First-principles data

PET-MAD-S 1.6 (machine-learned potential) predicts that Ta₃Zn (space group Pm-3n, cubic) (remark: without LO-TO splitting) has a highest zone-center phonon of 230 cm⁻¹.

DFT (r2SCAN) gives EuGaSn (space group P6₃/mmc, hexagonal) (remark: without LO-TO splitting) a highest zone-center phonon of 198 cm⁻¹.

PET-OMat-S+D3(BJ) (machine-learned potential) predicts that Li₂CdSiSe₄ (space group I-4, tetragonal) (remark: without LO-TO splitting) has a highest zone-center phonon of 413 cm⁻¹.

DFT-PBEsol predicts that Sc₄TiN₄ (space group I4/m, tetragonal) (remark: without LO-TO splitting) has a highest zone-center phonon of 602 cm⁻¹.

hybrid DFT (HSE06) predicts that Au₄AgSn₃ (space group Pmm2, orthorhombic) (remark: without LO-TO splitting) has a highest zone-center phonon of 169 cm⁻¹.

SG4 predicts that ordered Cs₀.₅Rb₀.₅Br (space group R-3m, rhombohedral) (under 3 GPa pressure) (remark: without LO-TO splitting) has a highest zone-center phonon of 110 cm⁻¹.

hybrid DFT (HSE06) gives Ge₃Si₄C₇ (space group R3m, rhombohedral) (remark: without LO-TO splitting) a highest zone-center phonon of 938 cm⁻¹.

DFT (LDA) gives ZnSiS₃ (space group R-3, rhombohedral) (remark: doubtful: it relaxed to a cell whose proportions differ from the given one's by over 8%; without LO-TO splitting) a highest zone-center phonon of 468 cm⁻¹.